BiCs3O4 (Imm2, orthorhombic) | DFT-HSE06 | calculated lowest direct bandgap 3.717 eV
SnMgPbSe3 (Imm2, orthorhombic) | DFT-HSE06 | calculated lowest direct bandgap 1.271 eV
La2SSeH2 (P-3m1), on the lattice of Y2SSeH2 | DFT-PBEsol | calculated lowest direct bandgap 2.021 eV
InNaRb2I4 (P2/m, monoclinic) | MVS | calculated lowest direct bandgap 3.328 eV
CuC4N3 (Ima2, orthorhombic), constrained to the AgC4N3 lattice | GAM | calculated lowest direct bandgap 3.065 eV
ZrTlAg3S4 (P-43m, cubic), +1% (001) biaxial strain | LAK | calculated lowest direct bandgap 2.802 eV
C18H12N4 (P-1), at 0.5 GPa | MVS | calculated lowest direct bandgap 1.821 eV
La2CdSiO6 (R-3, rhombohedral), constrained to the MgLa2SiO6 lattice | DFT-HSE06 | calculated lowest direct bandgap 6.210 eV